DFT results

Task: estimate the PBE result for layered perovskite Sr2VO4 (remark: other calculations of this phase find no net moment).
Answer: net moment per formula unit 0.83 μB

Q: What does r2SCAN give for MgCo5Al4 in P4/mmm?
A: The net moment per formula unit is 0.00 μB.

Task: estimate the rev-vdW-DF2 result for Y4P3 in R-3m.
Answer: net moment per formula unit 0.00 μB

Task: estimate the PBEsol+SOC result for TiFeNiGa in F-43m (remark: not the ground state; doubtful).
Answer: net moment per formula unit 0.81 μB